Within DFT (PBEsol), N₂VZr [P4/mmm, #123] (remark: doubtful; another spin order may be lower) is found to have a net moment per formula unit of 0.56 μB.